First-principles data

V₂NbO₆ [P1] by r²SCAN+U => cv at 298 K 0.565 J/(g K)
monoclinic Bi₂Te₄O₁₁, antisite Bi on the Te sublattice, site 4e at 0.18 0.64 0.07, in the growth that favours it most by r²SCAN with HSE06 band edges => formation energy with the Fermi level at midgap 0.44 eV
Pt₂Ir₂La₃Ge₄ [Immm] by r2SCAN => modulus of rigidity 50.9 GPa, elastic modulus 135 GPa, Poisson's ratio ν 0.32, density ρ 10.7 g/cm3, bulk modulus under hydrostatic loading 126 GPa, elastic anisotropy (universal index) 0.12
Pt₅Sc₆ [Immm] by r²SCAN+rVV10 => incompressibility 129 GPa
RbVO₂(SeO₄)·3H₂O [P2₁], conduction electrons by HSE06 with spin–orbit coupling => Seebeck coefficient at 900 K and a carrier concentration of 1e+18 cm⁻³ -797 uV/K, Seebeck coefficient at 900 K and a carrier concentration of 1e+19 cm⁻³ -598 uV/K, Seebeck coefficient at 900 K and a carrier concentration of 1e+20 cm⁻³ -399 uV/K, Seebeck coefficient at 900 K and a carrier concentration of 1e+21 cm⁻³ -195 uV/K
Ag2MnF6 [P-3] by r²SCAN+U => largest site-resolved magnetic moment 2.59 μ_B, magnetisation μ0M 0.30 T, energetic preference for ferromagnetism over the lowest-lying alternative ordering 1 meV per magnetic atom
GeV4Te8 [F-43m] by r²SCAN+rVV10 => number of electrons in occupied 4s states per Ge atom 1.6, germanium 4s band centre (filled states only, Fermi level at zero) -9.10 eV, number of electrons in occupied 4p states per Ge atom 2.4, number of electrons in occupied 3d states per V atom 3.8, vanadium 3d band centre (filled states only, Fermi level at zero) -1.71 eV, number of electrons in occupied 5s states per Te atom 1.8
Ga₃Ir₄MnLa₂ [P4̄m2] by r2SCAN => number of electrons in occupied 5d states per Ir atom 8.1, iridium 5d band centre (filled states only, Fermi level at zero) -2.62 eV, number of electrons in occupied 4s states per Ga atom 1.2, gallium 4s band centre (filled states only, Fermi level at zero) -7.15 eV, number of electrons in occupied 4p states per Ga atom 2.2, gallium 4p band centre (filled states only, Fermi level at zero) -3.35 eV